Calculated properties

crystal; symmetry; system; theory; remark; surface energy [J/m²]; experimental value
VCoB (202̄1) surface; P6̄2m; -; PBEsol; -; 3.31; -
MgCdHgTe₃ (010) surface; Cm; 4.6 Å film; r2SCAN; -; 0.22; -
Ta₂NiGe (100) surface; P2₁/m; no spin; r2SCAN; -; 2.16; -
TiNi₂Sn (110) surface; Fm3̄m; 4.3 Å film; r²SCAN+rVV10; -; 1.77; -
SiO2; P6222; (11-20) surface, ending in half a plane of Si over 2 O; r2SCAN; -; 1.00; SiO2 (quartz, P3121): surface energy 0.76 J/m² (single crystal, (11-20) face, 298 K, double cantilever cleavage)
Ru2Al3; I4/mmm; (001) surface, ending in Al over Ru; r2SCAN; -; 1.34; -
HgS2; Pa-3; (201) surface; r2SCAN; perhaps lowered by a distortion; 0.20; -
LaCu2Ga8; I4/mmm; (104) surface; r2SCAN; -; 0.94; -
Ti3MoN; Pm-3m; (100) surface; r2SCAN; -; 2.08; -
Sr₂Ti₆O₁₃ (401) surface; C2/m; -; r2SCAN; -; 0.93; -
RbCaSb (100) surface; P4/nmm; 8.0 Å film; r2SCAN; -; 0.48; -
CuInSn; R-3m; (11-20) surface, 4.5 Å film; MS0; doubtful: it includes the strain energy of another functional's geometry; 0.70; -